r2SCAN+rVV10 run on CuMgInTe₃ (Cm) finished: theoretical Eg^dir (with SOC) = 0.74 eV
DFT-PBEsol run on BaSi2 (P6/mmm), neutral S interstitial, 36-atom cell, Ba-rich finished: E_form = 0.63 eV
r2SCAN+rVV10 with HSE06 band edges run on ScS(100) (Fm3̄m)/AlSb(110) (F4̄3m) stack (remark: this method failed a lab check: a barrier's change between two metals on one substrate) finished: n-type Schottky barrier height = 1.17 eV, p-type Schottky barrier height = 0.380 eV
DFT-HSE06 run on chalcopyrite CuInS2 (I-42d), interstitial Cu finished: (+1/0) CTL above the VBM = 1.18 eV, (+1/0) CTL below the CBM = 0.01 eV
DFT-r2SCAN run on FeCu₃ (P4/mmm) finished: elastic shear modulus = 63.7 GPa, modulus of elasticity in tension = 169 GPa, Poisson's ratio (μ) = 0.33, ρ = 8.80 g/cm3, bulk modulus under hydrostatic loading = 161 GPa, universal anisotropy index A^U = 2.0
DFT-PBEsol run on SnGeSi₄ (I4̄m2), +3.6% shear strain between [110] and [001] (remark: doubtful: the gap is so narrow that the bands may be crossed or inverted) finished: theoretical min. direct gap = 0.107 eV
r2SCAN with spin–orbit coupling run on AlSiO3 (P-31m), electrons finished: Seebeck coefficient S at T = 900 K and doping concentration 1e+18 cm⁻³ = -889 μV K⁻¹, Seebeck coefficient S at T = 900 K and doping concentration 1e+19 cm⁻³ = -690 μV K⁻¹, Seebeck coefficient S at T = 900 K and doping concentration 1e+20 cm⁻³ = -492 μV K⁻¹, Seebeck coefficient S at T = 900 K and doping concentration 1e+21 cm⁻³ = -294 μV K⁻¹
DFT-HSE06 run on Cs4KLiFe2F12 (R-3m) finished: size of the largest magnetic moment inside any iron atomic sphere = 4.09 Bohr magnetons